Task: estimate the r2SCAN+rVV10 result for strontium tellurate (space group Pbcn).
Answer: ρ 5.08 g/cm³, E_hull (compound itself excluded from the hull) -91 meV atom⁻¹ and E_coh 4.65 eV per atom

Task: estimate the r2SCAN+rVV10 result for Ni5MgAs4 (space group P-3m1).
Answer: ρ 6.90 g/cm³, E_hull (compound itself excluded from the hull) 152 meV atom⁻¹, E_coh 4.10 eV per atom and DOS at EF 0.55 per eV per atom

Q: What does a learned potential give for As21S79 glass?
A: The mass density is 2.481 g/cm³, the atomic number density ρ0 is 36.394 atoms/nm³ and the mean number of nearest neighbours per atom is 2.210.

Task: estimate the r2SCAN+rVV10 result for (TiO2)0.18(SiO2)0.09(TeO2)0.73 glass (remark: a learned potential made the glass).
Answer: mass density 4.992 g/cm³, modulus of elasticity 47.216 GPa, ⟨CN_cation⟩ 4.241, mean nearest-neighbour bond distance 1.916 Å and formation energy relative to the pure elements -1.648 eV per atom

Task: estimate the PBEsol result for Na3UO4 (space group I4/mmm).
Answer: ρ 5.805 g/cm³, avg. NN distance rNN 2.197 Å, a 4.604 Å, unit cell dimension c 10.01 Å and avg. NN distance at the Na site (6 neighbors) 2.453 Å

Task: estimate the HSE06 result for Y5La3O12 (space group Pm).
Answer: ρ 6.313 g/cm³, avg. NN distance rNN 2.300 Å, a 6.102 Å, b lattice parameter 3.396 Å, unit cell dimension c 13.37 Å and β angle of the conventional unit cell 90.57 deg

Task: estimate the r2SCAN result for GaNi2Er6 (space group Immm).
Answer: ρ 9.40 g/cm³ and DOS at EF 0.77 per eV per atom

Task: estimate the r2SCAN+rVV10 result for Y3HfO12H11 (space group P1).
Answer: ρ 4.77 g/cm³, E_hull (compound itself excluded from the hull) 44 meV atom⁻¹ and E_coh 5.12 eV per atom

Q: What does r2SCAN give for IrCo3 (space group Pm-3m)?
A: The ρ is 12.71 g/cm³, the E_coh is 5.31 eV per atom and the DOS at EF is 0.80 per eV per atom.

Task: estimate the r2SCAN+U result for TiCrF6 (space group C2/m).
Answer: ρ 3.37 g/cm³

Task: estimate the r2SCAN+rVV10 result for ordered Na3OI0.5Br0.5 (space group Fm-3m).
Answer: ρ 3.28 g/cm³, E_hull (compound itself excluded from the hull) 4 meV atom⁻¹ and E_coh 3.05 eV per atom

Q: What does r2SCAN give for bismuth vanadate (space group Ama2)?
A: The ρ is 5.02 g/cm³ and the E_coh is 5.02 eV per atom.
Measurements on BiVO4 (pucherite, Pbcn) find a density of 6.69 g/cm³.

Task: estimate the r2SCAN+rVV10 result for 41.1Al2O3·20.2Ta2O5·38.7ZrO2 glass (remark: a learned potential made the glass).
Answer: mass density 5.423 g/cm³, modulus of elasticity 140.771 GPa, ⟨CN_cation⟩ 5.388, mean nearest-neighbour bond distance 1.951 Å and formation energy relative to the pure elements -3.267 eV per atom

Task: estimate the r2SCAN result for TiV2CN2 (space group I4mm).
Answer: ρ 5.801 g/cm³, avg. NN distance rNN 2.029 Å, a 2.930 Å, unit cell dimension c 12.66 Å and avg. NN distance at the V site (6 neighbors) 2.086 Å

Task: estimate the r2SCAN+rVV10 result for Ga5Ge12Sb11Te72 glass (remark: a learned potential made the glass).
Answer: mass density 5.612 g/cm³, modulus of elasticity 22.100 GPa, mean number of nearest neighbours 2.630, mean nearest-neighbour bond distance 2.770 Å and formation energy relative to the pure elements 0.008 eV per atom

Task: estimate the a learned potential result for Si9As17Te34.8Se39.2 glass.
Answer: mass density 4.542 g/cm³, atomic number density ρ0 30.187 atoms/nm³ and mean number of nearest neighbours per atom 2.399